First-principles data

- Sc2IrGa (Fm-3m): DFT-r2SCAN cell volume (Z = 4) 282.0 Å³
- Ga3B5In4P8As4 (C2): DFT-r2SCAN unit cell volume (48 atoms) 891.6 Å³
- CuCdO2Br (Cmcm): r²SCAN+rVV10 volume of the unit cell (20 atoms) 319.8 Å³, volume per atom 15.99 Å³
- HfSi3C4 (P3m1): SevenNet-0 (machine-learned potential) unit cell volume (Z = 1) 93.48 Å³
- CaMg40Zn7N32 (Imm2): r²SCANh conventional cell volume (160 atoms) 1957 Å³
- SnHfGe2 (R3m): DFT-PBEsol conventional cell volume (hexagonal axes, 24 atoms) 537.7 Å³
- LaAgAs2 (P4/nmm): DFT-PBEsol cell volume (8 atoms) 173.8 Å³
- InGaSe3 (R32): r²SCAN+D3(BJ)-ATM volume of the conventional unit cell (hexagonal axes) 701.8 Å³, number of atoms in the cell 30
- Ba2SrPt3Sb3 (R32): DFT-PBE conventional cell volume (hexagonal axes) 812.3 Å³, number of atoms in the cell 27
- PtNi3Se6 (R3): DFT-PBEsol volume of the conventional unit cell (hexagonal axes, Z = 3) 528.0 Å³
- ZrTiN2 (C2/m): PET-OMat-S (machine-learned potential) cell volume V (24 atoms) 263.2 Å³
- BaPtTe (I41md): DFT-HSE06 cell volume V (Z = 4) 347.5 Å³
- La2InN (Cmcm): DFT-HSE06 cell volume V (Z = 4) 389.3 Å³
- InAl2N3 (Cm): DFT-PBEsol unit cell volume 289.1 Å³, number of atoms in the cell 24
- Mg3SeS2 (Cc): DFT-HSE06 cell volume V 572.4 Å³, number of atoms in the cell 24
- Ti3MoCo4 (R-3m): EAM (force field) volume of the unit cell (hexagonal axes, 24 atoms) 336.9 Å³, volume per atom 14.04 Å³
- NaFeO2 (C2/m): DFT-PBEsol unit-cell volume (Z = 2) 83.14 Å³
- La2ZnO4 (I4/mmm): DFT-HSE06 unit cell volume 192.5 Å³, number of atoms in the cell 14
- Sn2STe (R-3m): DFT (LDA) volume of the unit cell (hexagonal axes) 315.3 Å³, number of atoms in the cell 12
- CdO (Pm-3m): PBE0 unit cell volume (2 atoms) 24.02 Å³, volume per atom 12.01 Å³
- GeSb2Se2Te2 (I-4m2): DFT-PBE cell volume V (Z = 2) 406.8 Å³
- Li3La2AlSn4 (P-4m2): DFT-r2SCAN cell volume V 233.6 Å³, number of atoms in the cell 10, volume per atom 23.36 Å³
- KV3O8 (P21/m): DFT-r2SCAN cell volume (24 atoms) 319.9 Å³
- Mg3Sb2 (P-3m1): r²SCANh unit cell volume 130.5 Å³, number of formula units Z 1
- PtS (P42/mmc): r²SCAN+rVV10 unit cell volume 73.80 Å³, number of formula units Z 2
- TaAs (I41md): PET-OMat-S+D3(BJ) (machine-learned potential) unit cell volume (Z = 4) 136.7 Å³, volume per atom 17.08 Å³
- BaGa12O19 (P63mc): DFT-r2SCAN volume of the unit cell (64 atoms) 672.0 Å³, volume per atom 10.50 Å³
- Ni2RuPd (P4/mmm): DFT-r2SCAN unit-cell volume (Z = 1) 49.44 Å³
- K2Na4Ca18O21 (P-3m1): r²SCAN+rVV10 cell volume (45 atoms) 654.8 Å³
- SnTi3C2Se2 (P3m1): MS-PBEl volume of the unit cell 124.5 Å³, number of formula units Z 1
- GaAl2N3 (Cm): DFT-PBEsol unit-cell volume 258.4 Å³, number of atoms in the cell 24
- KZnSb (P-6m2): SCAN cell volume 92.16 Å³, number of formula units Z 1, volume per atom 30.72 Å³